Calculated properties

IrSb₀.₇₅As₂.₂₅ (space group Im3̄, No. 204), configurationally random alloy by hybrid DFT (HSE06) -> P-valley conduction band energy relative to the VBM 0.70 eV, energy of the lowest conduction band near the k-point (0.23, 0.21, 0) above the valence-band top 0.75 eV